Simulation summary

HSE06 predicts that Zr<sub>Hf</sub> in hafnium iodide (C2/c) (remark: further charges may be stable) has a transition level above valence band (0/-1) of 2.68 eV and a transition level below conduction band (0/-1) of 0.19 eV.